SrNi2Si2N [I4/mmm] by r²SCAN => energy above hull 25 meV/atom, cohesive energy 5.03 eV/atom, states at Fermi level 0.32 per eV per atom, unenhanced Sommerfeld coefficient 4.56 mJ/(mol K²), density 5.27 g/cm³
Mn2GeS4 [Fd-3m] by r²SCAN => energy above hull 74 meV/atom, cohesive energy 3.90 eV/atom, states at Fermi level 0.06 per eV per atom, unenhanced Sommerfeld coefficient 1.05 mJ/(mol K²), density 3.80 g/cm³ [observed: Mn2GeS4 (olivine, Pnma): density 3.59 g/cm³ (X-ray density)]
Mg2NiSn2 [C2/m] by r²SCAN => energy above hull 81 meV/atom, cohesive energy 3.08 eV/atom, states at Fermi level 0.38 per eV per atom, unenhanced Sommerfeld coefficient 4.50 mJ/(mol K²), density 5.53 g/cm³, formation energy with spin-orbit coupling -0.162 eV/atom
ZrMnGe [P-62m] by r²SCAN => energy above hull 0.0 meV/atom, cohesive energy 4.98 eV/atom, states at Fermi level 0.34 per eV per atom, unenhanced Sommerfeld coefficient 2.43 mJ/(mol K²), density 7.05 g/cm³